Computed values

At the r2SCAN+SOC level, Hf$_3$GeO$_8$ in P$\bar{4}$3m, No. 215 shows a r2SCAN gap with the coupling of 4.89 eV.
According to r2SCAN+SOC, C$_{21}$H$_{15}$BrO in Cc, No. 9 has a r2SCAN gap with the coupling of 2.29 eV.
At the r2SCAN+SOC level, C$_{12}$H$_{22}$N$_2$O$_2$S$_2$ in P$\bar{1}$, No. 2 shows a r2SCAN gap with the coupling of 4.38 eV.
According to r2SCAN+SOC, Y(HSeO$_3$)(SeO$_3$)·2H$_2$O in P2$_1$2$_1$2$_1$, No. 19 has a r2SCAN gap with the coupling of 5.06 eV.
At the r2SCAN+SOC level, In$_2$TiO$_5$ in Pnma, No. 62 shows a r2SCAN gap with the coupling of 2.75 eV.
According to r2SCAN+SOC, C8H4O4Zn in P21/c has a r2SCAN gap with the coupling of 3.85 eV.
At the r2SCAN+SOC level, LaAcH6 in R-3m shows a r2SCAN gap with the coupling of 0.47 eV.
According to r2SCAN+SOC, Tl$_2$HAsO$_4$ in P1, No. 1 has a r2SCAN gap with the coupling of 2.84 eV.
According to r2SCAN+SOC, SrRhH$_5$ in Pbcm, No. 57 has a r2SCAN gap with the coupling of 1.89 eV.
According to r2SCAN+SOC, Ca$_2$TaN$_3$ in Cmce, No. 64 has a r2SCAN gap with the coupling of 2.41 eV.
According to r2SCAN+SOC, Na$_8$Bi$_2$Se in Immm, No. 71 has a r2SCAN gap with the coupling of 0.00 eV.